DFT results

* Sr2SnO2S2 [C2/m]: DFT (PBEsol) cell volume V (Z = 2) 274.5 Å³